Pr2Pd3Al5 [Ibam] | r2SCAN | formation energy: -0.8 eV/atom